First-principles data

DFT (LDA) gives wurtzite BeTe a unit cell volume of 85.57 Å³, a number of formula units Z of 2 and a volume per atom of 21.39 Å³.

r2SCAN+rVV10 predicts that Ga4SnSb2Te [I-42m] has a cell volume (Z = 2) of 463.0 Å³.

r2SCAN+rVV10 predicts that AgCl3HRb [C2/m] has a cell volume (Z = 4) of 611.5 Å³.

DFT-r2SCAN gives TiMo2CN2 [I4mm] a cell volume V (12 atoms) of 122.9 Å³.

DFT-HSE06 gives HfO4Ti [P21212] a unit cell volume of 134.2 Å³ and a number of atoms in the cell of 12.

MACE-MPA-0 (machine-learned potential) gives AuMn2O4Ti [Pmmm] a cell volume V of 97.27 Å³, a number of formula units Z of 1 and a volume per atom of 12.16 Å³.

DFT-r2SCAN gives Hf4O13V2 [C2/c] a conventional cell volume of 852.0 Å³, a number of atoms in the cell of 76 and a volume per atom of 11.21 Å³.

PET-OMAD-S+D3(BJ) (machine-learned potential) gives BrCl3Se2Sr4 [Cm] (remark: doubtful: it relaxed to a cell whose proportions differ from the given one's by over 8%) a conventional cell volume of 564.4 Å³ and a number of atoms in the cell of 20.

DFT-r2SCAN predicts that AuNa2 [I4/mcm] has a unit cell volume of 299.0 Å³, a number of formula units Z of 4 and a volume per atom of 24.92 Å³.

DFT-r2SCAN gives CdLuPd2 [Fm-3m] a unit-cell volume of 293.3 Å³, a number of formula units Z of 4 and a volume per atom of 18.33 Å³.

DFT-r2SCAN gives AlSbO4 [P21/c] a cell volume V (12 atoms) of 123.2 Å³ and a volume per atom of 10.27 Å³.

DFT-PBE gives Pb [Fm-3m] a volume of the conventional unit cell of 127.6 Å³ and a number of atoms in the cell of 4.